DFT results

Crystal; Symmetry; Theory; Result
IrSn2; Fm-3m; r²SCAN; "energy above hull 0.0 meV/atom; cohesive energy 4.85 eV/atom; states at Fermi level 0.40 per eV per atom; unenhanced Sommerfeld coefficient 2.85 mJ/(mol K²); density 11.06 g/cm³; formation energy with spin-orbit coupling -0.284 eV/atom"
Ir2PdSn4; R-3m; r²SCAN; "energy above hull 33 meV/atom; cohesive energy 4.80 eV/atom; states at Fermi level 0.40 per eV per atom; unenhanced Sommerfeld coefficient 6.51 mJ/(mol K²); density 11.13 g/cm³; formation energy with spin-orbit coupling -0.302 eV/atom"
trigonal YMg2P2; P-3m1; r²SCAN; "energy above hull 77 meV/atom; cohesive energy 3.95 eV/atom; states at Fermi level 0.28 per eV per atom; unenhanced Sommerfeld coefficient 3.35 mJ/(mol K²); density 3.24 g/cm³"
trigonal Zr4CSb2P; P-3m1; r²SCAN; "energy above hull 75 meV/atom; cohesive energy 5.89 eV/atom; states at Fermi level 0.54 per eV per atom; unenhanced Sommerfeld coefficient 10.16 mJ/(mol K²); density 6.88 g/cm³; formation energy with spin-orbit coupling -1.030 eV/atom"